First-principles data

r2SCAN+rVV10 run on BaCu2Sb4 (Fddd) finished: states at the Fermi level per eV per atom of its element (Ba 5d) = 0.28, states at the Fermi level per eV per atom of its element (Cu 3d) = 0.094, states at the Fermi level per eV per atom of its element (Sb 5s) = 0.035, states at the Fermi level per eV per atom of its element (Sb 5p) = 0.32
HSE06 run on Ag7 Co9 (P3m1) finished: density of states within about 0.4 eV of the Fermi level = 0.305 states/eV per atom, spin polarisation near the Fermi level = -25.08 %, largest spin moment on one atom = 2.356 μB
r2SCAN run on In5 Ir1 Yb1 (P4/mmm) finished: colour CIELAB (L*) = 81, colour CIELAB (a*) = 4, colour CIELAB (b*) = 0.00, colour CIELAB (C*) = 4
PBEsol run on Bi4 Ga1 In5 P2 (C2), in the In₅GaAs₂Bi₄ lattice finished: lowest optical phonon at the zone centre (negative if imaginary) = 26.99 cm⁻¹
r2SCAN run on Pt6 Sn1 Ti1 (P4/mmm) finished: shear modulus = 79.0 GPa, Young's modulus = 213 GPa, Poisson ratio = 0.35, density = 17.7 g/cm³, hydrostatic bulk modulus = 234 GPa, universal anisotropy index = 0.22
r2SCAN run on TlI-type AgCl (Cmcm) (remark: elastically unstable) finished: elastic constant (C11) = 84.2 GPa, elastic constant (C12) = 30.8 GPa, elastic constant (C13) = 61.5 GPa, elastic constant (C22) = 50.2 GPa, elastic constant (C23) = 41.0 GPa, elastic constant (C33) = 76.3 GPa
r2SCAN run on Mn2 Si3 Zr3 (Cmcm) finished: mean Bader basin volume (Zr) = 15.3 Å³, mean Bader basin volume (Mn) = 13.7 Å³, mean Bader basin volume (Si) = 20.0 Å³
HSE06 run on Ba1 In6 O12 Sr2 (P6̄) finished: calculated band gap = 3.46 eV
r2SCAN+rVV10 run on BaY2Se4 (Cmcm) finished: gap slope with pressure = -53.6 meV/GPa, calculated gap slope with log volume = 3.04 eV, calculated least direct gap slope with log volume = 2.84 eV, hydrostatic bulk modulus = 56.8 GPa
HSE06 run on Br4 Cs1 Hg1 K1 (P2₁/m) finished: calculated least direct gap = 3.47 eV, calculated band gap with spin-orbit coupling = 3.39 eV, calculated least direct gap with spin-orbit coupling = 3.39 eV
r2SCAN with HSE06 band edges run on Ba1 Ni1 O2 (Cmcm), Cl_{O} center finished: emission width at 300 K (electron capture at charge +1) = 0.54 eV
r2SCAN+rVV10 run on monolayer PtSe2 on As(0001) finished: unrelaxed work of separation = 0.346 J/m², spacing = 2.82 Å, work function of the contact = 4.29 eV, change of vacuum level on adding the sheet = 0.224 eV